First-principles data

- titanium dioxide [Pnma, orthorhombic]: r²SCAN cell volume 117.0 Å³, number of atoms in the cell 12, volume per atom 9.752 Å³
- C$_{16}$H$_{8}$F$_{6}$O$_{2}$ [P2$_{1}$/c, monoclinic]: r²SCAN+rVV10 cell volume (Z = 2) 646.4 Å³
- InGa3P3As [R3m]: PET-OMat-S (machine-learned potential) cell volume (hexagonal axes) 550.3 Å³, number of formula units Z 3, volume per atom 22.93 Å³
- Nd2Os5Co12 [R-3m]: GGA-PBE cell volume (hexagonal axes) 804.3 Å³, number of atoms in the cell 57
- Co2Sn3 [C2/m]: r²SCAN cell volume (Z = 6) 565.3 Å³
- BaNiSnGe2 [I4mm]: GGA-PBEsol cell volume 214.0 Å³, number of formula units Z 2
- PHF$_{2}$ [P2$_{1}$2$_{1}$2$_{1}$, orthorhombic]: rev-vdW-DF2 cell volume 214.1 Å³, number of formula units Z 4
- TaMo$_{2}$S$_{3}$Se$_{3}$ [Cm, monoclinic]: rev-vdW-DF2 cell volume 351.4 Å³, number of formula units Z 2
- Cs$_{2}$Rb$_{2}$OI$_{2}$ [I4/mmm, tetragonal]: r²SCAN+rVV10 cell volume 584.5 Å³, number of atoms in the cell 14
- BiSb$_{3}$Te$_{6}$ [Cm, monoclinic]: PBE+D3(BJ) cell volume 640.2 Å³, number of formula units Z 2, volume per atom 32.01 Å³
- FrLi$_{2}$P [Pmmn, orthorhombic]: GGA-PBEsol cell volume 198.4 Å³, number of atoms in the cell 8
- ZrPd$_{5}$Ga [P4/mmm, tetragonal]: PET-OMat-S (machine-learned potential) cell volume 115.6 Å³, number of formula units Z 1, volume per atom 16.51 Å³
- YScSb$_{2}$ [Pmmn, orthorhombic]: GGA-PBEsol cell volume (Z = 2) 212.4 Å³, volume per atom 26.55 Å³
- pyrite-type RhSe2 [Pa-3]: r²SCAN+D3 cell volume 217.9 Å³, number of atoms in the cell 12, volume per atom 18.16 Å³
- Fe$_{2}$Pd$_{8}$Cu [C2/m, monoclinic]: r²SCAN cell volume 314.8 Å³, number of formula units Z 2
- Rb2CoMnSe4 [Fddd]: r²SCAN+rVV10 cell volume 1827 Å³, number of formula units Z 8
- Ti$_{3}$SnO [Pm-3m, cubic]: r²SCAN cell volume (Z = 1) 74.45 Å³
- SrNbP2O8 [C2/m]: GGA-PBEsol cell volume 324.6 Å³, number of formula units Z 2, volume per atom 13.52 Å³
- Ru$_{3}$Al$_{5}$ [P-6m2, hexagonal]: PET-OMat-S (machine-learned potential) cell volume (Z = 1) 118.0 Å³
- BaSr$_{12}$Ag$_{6}$ [Im-3, cubic]: r²SCAN cell volume 1596 Å³, number of formula units Z 2
- BePbSn$_{2}$Te$_{4}$ [P2/m, monoclinic]: GGA-PBEsol cell volume (Z = 1) 228.9 Å³
- Sm$_{2}$(Se$_{2}$O$_{5}$)$_{2}$(SeO$_{3}$) [P2$_{1}$/c, monoclinic]: r²SCAN+rVV10 cell volume 1194 Å³, number of formula units Z 4, volume per atom 14.93 Å³
- Hf$_{3}$Se$_{2}$ [I4/mmm, tetragonal]: r²SCAN+D3(BJ) cell volume 210.2 Å³, number of atoms in the cell 10
- Ba$_{2}$HfSi$_{2}$O$_{8}$ [P4bm, tetragonal]: MACE-MPA-0 (machine-learned potential) cell volume (Z = 2) 409.9 Å³, volume per atom 15.76 Å³